{"formula": "Y8Co3CuS4", "sg": "No. 8", "xc": "PBEsol", "unit cell volume (32 atoms) [Å³]": 645.6, "volume per atom [Å³]": 20.17}
{"formula": "Zn7Mo15TcO52(PO4)", "sg": "No. 1", "xc": "r²SCAN", "volume of the conventional unit cell (80 atoms) [Å³]": 1416}
{"formula": "4H-GeC", "sg": "No. 186", "xc": "r²SCAN", "volume of the unit cell [Å³]": 95.69, "number of atoms in the cell": 8}
{"formula": "ScZn2Ge3", "sg": "No. 156", "xc": "r²SCAN", "unit-cell volume [Å³]": 1502, "number of formula units Z": 13}
{"formula": "Hf2Si", "sg": "I4/mcm", "xc": "optB86b-vdW", "conventional cell volume (Z = 4) [Å³]": 221.0}
{"formula": "NaBGeO4", "sg": "No. 82", "xc": "r²SCAN", "cell volume (Z = 2) [Å³]": 159.8}
{"formula": "IrB2", "sg": "No. 194", "xc": "r²SCAN", "cell volume (6 atoms) [Å³]": 56.94, "volume per atom [Å³]": 9.490}
{"formula": "C10H6As4Te4", "sg": "No. 69", "xc": "r2SCAN+D3(BJ)-ATM", "cell volume (Z = 4) [Å³]": 1881}
{"formula": "Na2GaI3", "sg": "No. 71", "xc": "SCAN", "unit cell volume (12 atoms) [Å³]": 412.1}
{"formula": "Zn3In2Se6", "sg": "R3", "xc": "PET-OMat-S+D3(BJ) (machine-learned potential)", "unit cell volume (hexagonal axes, 33 atoms) [Å³]": 833.8}
{"formula": "ScGaTe3", "sg": "Cmc21", "xc": "HSE06+D3", "cell volume [Å³]": 584.2, "number of formula units Z": 4}
{"formula": "Sr3BiO6", "sg": "No. 148", "xc": "MACE-MPA-0 (machine-learned potential)", "volume of the unit cell (hexagonal axes, 30 atoms) [Å³]": 518.4, "volume per atom [Å³]": 17.28}
{"formula": "MgZnGeSe4", "sg": "No. 82", "xc": "LDA", "unit-cell volume (Z = 2) [Å³]": 341.2}
{"formula": "CaZrF6", "sg": "No. 84", "xc": "PBEsol", "unit cell volume (Z = 2) [Å³]": 205.0, "volume per atom [Å³]": 12.81}
{"formula": "B2 CuTi", "xc": "PET-OMat-S (machine-learned potential)", "cell volume (2 atoms) [Å³]": 29.10}
{"formula": "CSi7", "sg": "No. 25", "xc": "HSE06", "unit cell volume [Å³]": 137.7, "number of atoms in the cell": 8}
{"formula": "Fr2Cu2TiTe4", "sg": "No. 21", "xc": "r²SCAN", "unit-cell volume [Å³]": 609.9, "number of atoms in the cell": 18}
{"formula": "PbZn(BO3)2", "sg": "No. 13", "xc": "r2SCAN+rVV10", "volume of the unit cell [Å³]": 204.0, "number of formula units Z": 2, "volume per atom [Å³]": 10.20}
{"formula": "NaFeF3", "sg": "No. 63", "xc": "r2SCAN+U", "unit cell volume (Z = 4) [Å³]": 234.2}
{"formula": "Na3Cr2SbTe6", "sg": "C2/m", "xc": "r2SCAN+rVV10", "volume of the unit cell (24 atoms) [Å³]": 662.6}
{"formula": "BaIr2Ga2B", "sg": "P4/mmm", "xc": "r²SCAN", "conventional cell volume [Å³]": 109.8, "number of formula units Z": 1, "volume per atom [Å³]": 18.30}
{"formula": "C18H10Br2N2O4", "sg": "No. 14", "xc": "rVV10", "unit cell volume [Å³]": 759.7, "number of formula units Z": 2}
{"formula": "BeSn(PO4)2", "sg": "No. 81", "xc": "r2SCAN+rVV10", "volume of the conventional unit cell [Å³]": 164.3, "number of formula units Z": 1}
{"formula": "KTaO3", "sg": "Pm-3m", "xc": "r2SCAN+rVV10", "unit-cell volume [Å³]": 63.41, "number of formula units Z": 1}